DFT (PBEsol) run on orthorhombic germanium monosulfide, carriers: electrons, per-atom: 0.05 finished: critical temperature for superconductivity at an electron doping concentration of 0.05 per atom = 5.2 K, critical temperature for superconductivity in anisotropic theory under n-type doping of 0.05 electrons per atom = 5.5 K, λ at an electron doping of 0.05 e/atom = 0.78, α²F-weighted log-average phonon energy with 0.05 extra electrons per atom = 10.8 meV